Calculated properties

Formula, Symmetry, Functional, Average QTAIM charge of Rb [e], Average QTAIM charge of Au [e], Average QTAIM charge of Br [e], Average QTAIM charge of Cl [e]
monoclinic Rb₃AuBrCl, P2₁/m, r²SCAN+rVV10, 0.82, -0.80, -0.82, -0.86